Computed values

B3LYP gives beta-NaFeO2-type GaLiSe2 a volume of the conventional unit cell of 391.4 Å³ and a number of formula units Z of 4.